Simulation summary

formula, symmetry, functional, remark, result
InRhAu₂, P4mm, r²SCAN, -, unit cell volume 69.08 Å³; number of atoms in the cell 4
chalcopyrite copper aluminum diselenide, I4̄2d, r²SCAN, -, unit cell volume (Z = 4) 345.9 Å³
Ag₂Na, Fd3̄m, GGA-PBEsol, -, unit cell volume (24 atoms) 483.0 Å³
Cd₂CsSb₂, I4/mmm, r²SCAN, -, unit cell volume 349.8 Å³; number of formula units Z 2
niobium pentafluoride, I4/m, r²SCAN+D3(BJ), doubtful, unit cell volume 164.2 Å³; number of atoms in the cell 12
AlGaIn₂N₄, P2₁, GGA-PBEsol, -, unit cell volume (16 atoms) 208.1 Å³
Co₂Ge₃S₈, P4̄, r²SCAN, -, unit cell volume 280.0 Å³; number of formula units Z 1; volume per atom 21.54 Å³
IrTe2, Pa-3, r²SCAN+rVV10, -, unit cell volume (12 atoms) 271.6 Å³